First-principles data

## Ca2SrTeO6 [R-3, no. 148]
DFT-r2SCAN results
electron mass (in the ab plane): 0.54 m_e
electron mass (along c): 0.48 m_e

## AuTeBr8 [P-1]
r²SCAN+rVV10 results
nearest neighbours (Br–Br): 2.35 Å
nearest neighbours (Au–Br): 2.43 Å
nearest neighbours (Te–Br): 2.51 Å

## CaBr3 [P-1]
DFT-HSE06 results
calculated smallest direct gap: 3.124 eV

## Al2Cd4Ba [I4/mmm, no. 139]
DFT-r2SCAN results
density: 6.36 g/cm³
energy above competing phases: 153 meV/atom
cohesive energy: 2.02 eV/atom
states at Fermi level: 0.39 per eV per atom

## ZnHf2C [R-3m, no. 166]
DFT-r2SCAN results
resistivity times mean free path along worst axis: 23.8 ×10⁻¹⁶ Ω m²

## CdSrAsI [R-3m, no. 166]
r²SCAN+rVV10 results
volume: 32 Å³/atom

## PdB2O4 [I-42d, no. 122]
DFT-r2SCAN results
elastic constant (C11): 420 GPa
elastic constant (C12): 108 GPa
elastic constant (C13): 108 GPa
elastic constant (C33): 362 GPa
elastic constant (C44): 112 GPa
elastic constant (C66): 87.8 GPa

## Os7U4Si6 [Im-3m, no. 229]
DFT-PBEsol results
energy to lift an f electron into the empty bands, in the Hubbard-I limit: 2.6 eV

## YCo4Sn12 [Im-3]
DFT-r2SCAN results
states at the Fermi level per eV per atom of its element (Y 4d): 0.27
states at the Fermi level per eV per atom of its element (Co 3d): 0.98
states at the Fermi level per eV per atom of its element (Sn 5s): 0.052
states at the Fermi level per eV per atom of its element (Sn 5p): 0.32

## Nd3WO9B [P63, no. 173], at T = 300 K
DFT-r2SCAN results
frequency below which heat is carried (50%): 47 cm-1
frequency below which heat is carried (90%): 130 cm-1

## V2HgO2F8 [P-1, no. 2]
r²SCAN+rVV10 results
formation energy: -2.6 eV/atom

## Pu2K2Cl7 [Cmmm, no. 65]
r²SCAN+U results
volume: 31 Å³/atom

## C [Fd-3m], P on C's site next to Si on C's site
DFT-HSE06 results
remark: the host may rearrange around P_C–Si_C(-3); shallow levels aren't counted
lowest stable charge: -3 e

## Ba6AgZn5 [Cmmm]
DFT-r2SCAN results
colour CIELAB (L*): 78
colour CIELAB (a*): -5
colour CIELAB (b*): -7
colour CIELAB (C*): 9

## Pd2InGaSn2 [P-4m2]
DFT-r2SCAN results
calculated band gap: 0.0 eV

## Na3HI2 [Immm, no. 71], NSP calculation
r²SCAN+rVV10 results
calculated least direct gap: 4.23 eV